Computed values

crystal	space group	method	ν of the strongest IR band [1/cm]	infrared intensity IIR of the strongest IR-active phonon [km/mol]	total intensity of the IR-active modes [km/mol]	highest longitudinal-optic (LO) polar mode frequency [1/cm]
orthorhombic yttrium molybdenum oxide (YMoO3)	Pnma, orthorhombic	r2SCAN+U and HSE06	527	854	4354	688
Li2U3O7(PO4)2	I41/amd	DFT (r2SCAN)	971	3430	17908	1089
triclinic K2Mg(H2P2O7)2·2H2O	P-1, triclinic	DFT (r2SCAN)	2627	8139	34563	3477
monoclinic BaCr(AsO4)2	C2/m, monoclinic	r2SCAN+U and HSE06	737	2877	11603	920
monoclinic PN2H	P2/c, monoclinic	DFT (r2SCAN)	1307	628	4466	3495
tetragonal Ca4AsNSe	I4mm, tetragonal	DFT (r2SCAN)	439	2362	5258	507
nickelaustinite (CaNi(AsO4)(OH))	-	r2SCAN+U and HSE06	3500	1168	5681	3528
monoclinic Cu2VO3(PO4)	Cm, monoclinic	r2SCAN and HSE06	786	2075	10266	1170
Ba2Mn(BO3)2	C2/m	r2SCAN+U and HSE06	1203	2676	8321	1333
rhombohedral FeC4O4·2H2O	R-3, rhombohedral	r2SCAN+U+rVV10 and HSE06	1551	4288	15684	3419
orthorhombic strontium zirconium oxide (SrZrO3)	Pnma, orthorhombic	DFT (r2SCAN)	209	833	6409	708
monoclinic gadolinium copper oxide (GdCu2O4)	C2/c, monoclinic	r2SCAN and HSE06	582	733	3718	676
monoclinic TeOF2	P2_1, monoclinic	r2SCAN+rVV10 and r2SCAN	674	404	2198	819
trigonal LaSiBO5	P3_1, trigonal	DFT (r2SCAN)	868	1694	7163	1144
rhombohedral zinc indium selenide (Zn3In2Se6)	R3, rhombohedral	r2SCAN+rVV10 and r2SCAN	208	382	1848	251
cubic thallium tantalum selenide (Tl3TaSe4)	I-43m, cubic	r2SCAN+rVV10 and r2SCAN	60	472	1028	284